{"formula": "trigonal Tl₇InTe₄", "sg": "P3m1", "xc": "PET-OMAD-S (machine-learned potential)", "conventional cell volume [Å³]": 395.6, "number of atoms in the cell": 12, "volume per atom [Å³]": 32.96}
{"formula": "tetragonal Fe₂Co₃Ni₃", "sg": "P4mm", "xc": "EAM (force field)", "conventional cell volume (Z = 1) [Å³]": 89.40}
{"formula": "tetragonal CaNiN", "sg": "P4₂/mmc", "xc": "SOGGA", "conventional cell volume [Å³]": 85.45, "number of atoms in the cell": 6}
{"formula": "rhombohedral AlBN₂", "sg": "R3m", "xc": "MS2", "conventional cell volume (hexagonal axes, 12 atoms) [Å³]": 97.92}
{"formula": "trigonal LaIn₅(BO₃)₆", "sg": "P-3", "xc": "r2SCAN meta-GGA", "conventional cell volume [Å³]": 330.9, "number of atoms in the cell": 30}
{"formula": "RuIn3", "sg": "P42/mnm", "xc": "DFT (PBEsol)", "conventional cell volume (Z = 4) [Å³]": 353.0}
{"formula": "cubic perovskite CsSrF₃", "xc": "MACE-MPA-0 (machine-learned potential)", "conventional cell volume [Å³]": 113.1, "number of formula units Z": 1}
{"formula": "NbRu2RhAl2", "sg": "P4mm", "xc": "r2SCAN meta-GGA", "conventional cell volume [Å³]": 85.16, "number of atoms in the cell": 6}
{"formula": "tetragonal Y₅AuIn₄", "sg": "P4/mmm", "xc": "PET-OMat-S (machine-learned potential)", "conventional cell volume (10 atoms) [Å³]": 260.3}
{"formula": "tetragonal HfTaHg₅Te", "sg": "P4/nmm", "xc": "r²SCAN+rVV10", "conventional cell volume (16 atoms) [Å³]": 391.8}
{"formula": "monoclinic MnVAs₂Br₂", "sg": "Pm", "xc": "DFT (PBEsol)", "conventional cell volume (6 atoms) [Å³]": 120.8, "volume per atom [Å³]": 20.13}
{"formula": "monoclinic Li₃MgNbO₅", "sg": "C2/c", "xc": "r²SCAN+U", "conventional cell volume (Z = 4) [Å³]": 365.6}
{"formula": "ErPt6Ga3", "sg": "R-3c", "xc": "r2SCAN meta-GGA", "conventional cell volume (hexagonal axes) [Å³]": 1942, "number of atoms in the cell": 120}
{"formula": "AlB2-type ScB₂", "xc": "PET-OMat (a learned potential that was trained on PBE), at its own relaxed structure and not DFT's", "conventional cell volume (3 atoms) [Å³]": 30.18}
{"formula": "trigonal Zr₃S₅Te", "sg": "P3m1", "xc": "rVV10", "conventional cell volume [Å³]": 219.4, "number of atoms in the cell": 9}
{"formula": "InAl2NP2", "sg": "P3m1", "xc": "PET-MAD-S 1.6+D3(BJ) (machine-learned potential)", "conventional cell volume (6 atoms) [Å³]": 110.2}
{"formula": "tetragonal SrY₂FeO₅", "sg": "P4/mbm", "xc": "PBE+U", "conventional cell volume [Å³]": 245.5, "number of formula units Z": 2}
{"formula": "orthorhombic HfFeAs", "sg": "Pnma", "xc": "r2SCAN meta-GGA", "conventional cell volume (Z = 4) [Å³]": 186.1}
{"formula": "monoclinic YAlGa₄N₆", "sg": "Cm", "xc": "DFT (PBEsol)", "conventional cell volume [Å³]": 290.4, "number of formula units Z": 2}
{"formula": "LiCu3", "sg": "I4/mmm", "xc": "r2SCAN meta-GGA", "conventional cell volume [Å³]": 92.48, "number of formula units Z": 2}
{"formula": "rhombohedral K₂GeAs₂O₆", "sg": "R-3m", "xc": "HSE06 hybrid DFT", "conventional cell volume (hexagonal axes) [Å³]": 467.6, "number of formula units Z": 3, "volume per atom [Å³]": 14.17}
{"formula": "tetragonal CrNbO₄", "sg": "I4₁md", "xc": "MACE-MPA-0 (machine-learned potential)", "conventional cell volume [Å³]": 272.9, "number of atoms in the cell": 24}
{"formula": "orthorhombic Ti₅In₃", "sg": "Cmmm", "xc": "PET-OMat-S (machine-learned potential)", "conventional cell volume (16 atoms) [Å³]": 300.5}
{"formula": "orthorhombic Zr₃GeN", "sg": "Cmcm", "xc": "DFT (PBEsol)", "conventional cell volume [Å³]": 329.2, "number of formula units Z": 4}